First-principles data

ilmenite magnesium titanate by SOGGA → wavenumber of the lowest-lying optical phonon at the Brillouin zone centre (negative if imaginary) 223.6 cm^-1, average high-frequency dielectric constant 4.764, n_∞ (orientational average) 2.183, Δn (n_e − n_o) -0.299; vs measured: refractive index 2.19 (geikielite (hexagonal), mean index)
CaSn₂S₃ (I4/mmm, no. 139) by r²SCAN+SOC → calculated band-gap energy 0.31 eV
Na₃AsS₃ (sodium thioarsenite) (P2₁3, no. 198), N dopant on a S site, under the most favorable growth conditions for the defect by r²SCAN with HSE06 band edges → defect formation energy at the valence band maximum (q = +2) 2.04 eV, defect formation energy at the valence band maximum (q = +1) 2.29 eV, defect formation energy at the valence band maximum (q = 0) 2.71 eV, defect formation energy at the valence band maximum (q = -1) 4.54 eV
BaSrCa₂Te₄(101̄) surface (P2/m, no. 10), BaCaTe₂-terminated, with Te beneath, from the bulk band edges by r²SCAN+rVV10 → surface ionization potential (IP) 4.44 eV
Pd₂PtAu₃ (P1̄, no. 2) by r2SCAN meta-GGA → Bader partial charge averaged over Pd sites 0.10 e, Bader partial charge averaged over Pt sites -0.11 e, Bader partial charge averaged over Au sites -0.03 e
DyTiO₃Cl (C2/m, no. 12), conduction-band electrons by r²SCAN with spin–orbit coupling (remark: The electrons are so heavy that they may hop rather than move in bands, which the calculation assumes) → thermopower at 600 K for a doping level of 1e+18 cm⁻³ -776 μV/K, thermopower at 600 K for a doping level of 1e+19 cm⁻³ -577 μV/K, thermopower at 600 K for a doping level of 1e+20 cm⁻³ -378 μV/K, thermopower at 600 K for a doping level of 1e+21 cm⁻³ -177 μV/K
pyrite-type platinum diantimonide (Pa3̄, no. 205), -0.75% biaxial strain parallel to (001) by r2SCAN meta-GGA → wavenumber of the lowest-lying optical phonon at the Brillouin zone centre (negative if imaginary) 80.07 cm^-1
Ag₅Au (P6̄2m, no. 189) by r2SCAN meta-GGA → mean Bader basin volume V_Bader of Ag 16.8 Å^3, mean Bader basin volume V_Bader of Au 19.9 Å^3
AgBiPdSe₃ (P2₁2₁2₁, no. 19) by r²SCAN+rVV10 shifted to the HSE06 gap → calculated absorption onset relative to the band gap 0.23 eV, absorption threshold for vertical transitions at α = 10 μm⁻¹ 1.45 eV, absorption coefficient at 589 nm from direct transitions 40 per μm, maximum theoretical PV efficiency for a 0.5-micrometer-thick absorber (direct absorption only) 25.7 %
B19 WIr, -0.75% biaxial strain parallel to (100) by HSE06 hybrid DFT → wavenumber of the lowest-lying optical phonon at the Brillouin zone centre (negative if imaginary) 75.04 cm^-1
C15H12N6OPbS2 (P-1) by r²SCAN+rVV10 → single-crystal elastic constant C45 -0.3 GPa, single-crystal elastic constant C46 3.9 GPa, single-crystal elastic constant C56 -0.3 GPa
BaCa(HPO₄)₂ (P2₁/c, no. 14) by r2SCAN meta-GGA → m*_h,∥c 8.2 m_e, hole effective mass along the b axis 9.4 m_e, hole effective mass perpendicular to the bc plane 41 m_e
spinel zinc silicate by HSEsol+SOC → calculated E_g (direct) 4.683 eV; vs measured: Zn2SiO4 (willemite, R-3): band gap 5.4 eV
RuIrO₄ (I4₁md, no. 109) by MACE-MPA-0 (machine-learned potential) → speed of sound (shear waves, polycrystal) 3.023 km s⁻¹, Debye temperature (elastic) 454.8 K
BaCu₂Zn₃ (Cmcm, no. 63) by r2SCAN meta-GGA → reflectance at 450 nm 51 %, reflectance at 550 nm 63 %, reflectance at 633 nm 66 %, reflectance at 650 nm 67 %
orthorhombic lanthanum tantalate, lanthanum 3d core state, reference: fcc lanthanum, in space group 225 by r2SCAN meta-GGA → initial-state shift -3.28 eV